Calculated properties

We ran r²SCAN on Pd6PtAu5 (space group Cmmm) and found that its mean Bader basin volume V_Bader of Pd is 14.9 Å3, its mean Bader basin volume V_Bader of Pt is 17.1 Å3 and its mean Bader basin volume V_Bader of Au is 17.0 Å3.
We ran r²SCAN on RuRh (space group P-3m1) and found that its mean Bader basin volume V_Bader of Ru is 13.3 Å3 and its mean Bader basin volume V_Bader of Rh is 14.0 Å3.
We ran r²SCAN on CoGa (space group P21) and found that its mean Bader basin volume V_Bader of Co is 12.3 Å3 and its mean Bader basin volume V_Bader of Ga is 12.4 Å3.
We ran r²SCAN+rVV10 on CsDyBeSe3 (space group P21/m) and found that its mean Bader basin volume V_Bader of Cs is 37.1 Å3, its mean Bader basin volume V_Bader of Dy is 16.1 Å3, its mean Bader basin volume V_Bader of Be is 2.5 Å3 and its mean Bader basin volume V_Bader of Se is 37.9 Å3.
When HfNiRu2B (space group P4/mmm) is calculated with r²SCAN, the mean Bader basin volume V_Bader of Hf is 12.7 Å3, the mean Bader basin volume V_Bader of Ni is 12.1 Å3, the mean Bader basin volume V_Bader of Ru is 16.8 Å3 and the mean Bader basin volume V_Bader of B is 6.7 Å3.
When RuRhP (space group Pnma) is calculated with r²SCAN, the mean Bader basin volume V_Bader of Ru is 13.5 Å3, the mean Bader basin volume V_Bader of Rh is 14.5 Å3 and the mean Bader basin volume V_Bader of P is 11.8 Å3.
When BaSr2MgSi2O8 (space group P-3m1) is calculated with r²SCAN, the mean Bader basin volume V_Bader of Ba is 22.9 Å3, the mean Bader basin volume V_Bader of Sr is 15.8 Å3, the mean Bader basin volume V_Bader of Mg is 4.5 Å3, the mean Bader basin volume V_Bader of Si is 2.8 Å3 and the mean Bader basin volume V_Bader of O is 14.9 Å3.
We ran r²SCAN on TaPd5Au2 (space group I4/mmm) and found that its mean Bader basin volume V_Bader of Ta is 12.7 Å3, its mean Bader basin volume V_Bader of Pd is 15.5 Å3 and its mean Bader basin volume V_Bader of Au is 17.8 Å3.
We ran r²SCAN on YMgNi2Ge2 (space group P-3m1) and found that its mean Bader basin volume V_Bader of Y is 15.8 Å3, its mean Bader basin volume V_Bader of Mg is 5.2 Å3, its mean Bader basin volume V_Bader of Ni is 16.6 Å3 and its mean Bader basin volume V_Bader of Ge is 21.8 Å3.
We ran r²SCAN on Sr2Pd6As3 (space group P-62m) and found that its mean Bader basin volume V_Bader of Sr is 17.6 Å3, its mean Bader basin volume V_Bader of Pd is 19.7 Å3 and its mean Bader basin volume V_Bader of As is 20.2 Å3.
We ran r²SCAN+rVV10 on C2H4N4 (space group Cc) and found that its mean Bader basin volume V_Bader of C is 8.5 Å3, its mean Bader basin volume V_Bader of H is 5.4 Å3 and its mean Bader basin volume V_Bader of N is 13.3 Å3.
When CsMnScS3 (space group Cmcm) is calculated with r²SCAN+rVV10, the mean Bader basin volume V_Bader of Cs is 35.5 Å3, the mean Bader basin volume V_Bader of Mn is 12.5 Å3, the mean Bader basin volume V_Bader of Sc is 10.3 Å3 and the mean Bader basin volume V_Bader of S is 30.6 Å3.
When CrCuAl2 (space group P4/mmm) is calculated with r²SCAN, the mean Bader basin volume V_Bader of Cr is 15.2 Å3, the mean Bader basin volume V_Bader of Cu is 18.0 Å3 and the mean Bader basin volume V_Bader of Al is 10.8 Å3.
When (H3O)Nd(SO4)2 (space group P21/c) is calculated with r²SCAN+rVV10, the mean Bader basin volume V_Bader of Nd is 15.6 Å3, the mean Bader basin volume V_Bader of H is 1.4 Å3, the mean Bader basin volume V_Bader of S is 3.5 Å3 and the mean Bader basin volume V_Bader of O is 14.7 Å3.
We ran r²SCAN+rVV10 on Sr2N (space group R-3m) and found that its mean Bader basin volume V_Bader of Sr is 32.8 Å3 and its mean Bader basin volume V_Bader of N is 22.3 Å3.
We ran r²SCAN on Ce2TaWN6 (space group P21/c) and found that its mean Bader basin volume V_Bader of Ce is 16.0 Å3, its mean Bader basin volume V_Bader of Ta is 9.5 Å3, its mean Bader basin volume V_Bader of W is 9.5 Å3 and its mean Bader basin volume V_Bader of N is 12.2 Å3.
When Sr2PtZn3Ge4 (space group P-4m2) is calculated with r²SCAN, the mean Bader basin volume V_Bader of Sr is 18.6 Å3, the mean Bader basin volume V_Bader of Pt is 24.9 Å3, the mean Bader basin volume V_Bader of Zn is 16.5 Å3 and the mean Bader basin volume V_Bader of Ge is 22.3 Å3.
We ran r²SCAN+U+rVV10 on MnBr2Cl (space group Pnna) and found that its mean Bader basin volume V_Bader of Mn is 10.4 Å3, its mean Bader basin volume V_Bader of Br is 31.7 Å3 and its mean Bader basin volume V_Bader of Cl is 28.0 Å3.
We ran r²SCAN on NbFe4Si2 (space group P42/mnm) and found that its mean Bader basin volume V_Bader of Nb is 14.6 Å3, its mean Bader basin volume V_Bader of Fe is 11.4 Å3 and its mean Bader basin volume V_Bader of Si is 14.5 Å3.
We ran r²SCAN on IrInSb (space group F-43m) and found that its mean Bader basin volume V_Bader of Ir is 23.6 Å3, its mean Bader basin volume V_Bader of In is 18.0 Å3 and its mean Bader basin volume V_Bader of Sb is 23.0 Å3.
When BaSrAg2Zn2 (space group P-3m1) is calculated with r²SCAN, the mean Bader basin volume V_Bader of Ba is 30.0 Å3, the mean Bader basin volume V_Bader of Sr is 20.6 Å3, the mean Bader basin volume V_Bader of Ag is 31.6 Å3 and the mean Bader basin volume V_Bader of Zn is 25.3 Å3.
We ran r²SCAN on CsBe2P3O10 (space group C2/c) and found that its mean Bader basin volume V_Bader of Cs is 36.2 Å3, its mean Bader basin volume V_Bader of Be is 1.4 Å3, its mean Bader basin volume V_Bader of P is 2.8 Å3 and its mean Bader basin volume V_Bader of O is 16.9 Å3.
We ran r²SCAN+U on Cr2O2(PO4)(P2O7) (space group P21/c) and found that its mean Bader basin volume V_Bader of Cr is 6.3 Å3, its mean Bader basin volume V_Bader of P is 2.8 Å3 and its mean Bader basin volume V_Bader of O is 15.2 Å3.
When Cs2RbAcBr6 (space group P21/c) is calculated with r²SCAN+rVV10, the mean Bader basin volume V_Bader of Cs is 41.1 Å3, the mean Bader basin volume V_Bader of Rb is 28.6 Å3, the mean Bader basin volume V_Bader of Ac is 25.3 Å3 and the mean Bader basin volume V_Bader of Br is 47.0 Å3.
We ran r²SCAN on VAg2Au8 (space group P-1) and found that its mean Bader basin volume V_Bader of V is 11.0 Å3, its mean Bader basin volume V_Bader of Ag is 15.4 Å3 and its mean Bader basin volume V_Bader of Au is 18.6 Å3.
When Y2MgPd (space group P4/mmm) is calculated with r²SCAN, the mean Bader basin volume V_Bader of Y is 19.1 Å3, the mean Bader basin volume V_Bader of Mg is 27.3 Å3 and the mean Bader basin volume V_Bader of Pd is 32.2 Å3.
We ran r²SCAN on MgInF6 (space group Fm-3m) and found that its mean Bader basin volume V_Bader of Mg is 4.4 Å3, its mean Bader basin volume V_Bader of In is 11.1 Å3 and its mean Bader basin volume V_Bader of F is 16.8 Å3.
When Y5Rh2Cu (space group I4/mcm) is calculated with r²SCAN, the mean Bader basin volume V_Bader of Y is 19.1 Å3, the mean Bader basin volume V_Bader of Rh is 31.2 Å3 and the mean Bader basin volume V_Bader of Cu is 35.1 Å3.
We ran r²SCAN+U on Al4Cr2O9 (space group P-3c1) and found that its mean Bader basin volume V_Bader of Al is 3.2 Å3, its mean Bader basin volume V_Bader of Cr is 7.5 Å3 and its mean Bader basin volume V_Bader of O is 11.7 Å3.
When ScMn2Ge2 (space group I4/mmm) is calculated with r²SCAN, the mean Bader basin volume V_Bader of Sc is 12.2 Å3, the mean Bader basin volume V_Bader of Mn is 13.6 Å3 and the mean Bader basin volume V_Bader of Ge is 21.8 Å3.
When K3Mg2MnF9 (space group P-3m1) is calculated with r²SCAN+U, the mean Bader basin volume V_Bader of K is 17.6 Å3, the mean Bader basin volume V_Bader of Mg is 4.4 Å3, the mean Bader basin volume V_Bader of Mn is 9.5 Å3 and the mean Bader basin volume V_Bader of F is 14.2 Å3.
We ran r²SCAN on Pd6AgAu2 (space group C2/m) and found that its mean Bader basin volume V_Bader of Pd is 15.3 Å3, its mean Bader basin volume V_Bader of Ag is 14.7 Å3 and its mean Bader basin volume V_Bader of Au is 17.5 Å3.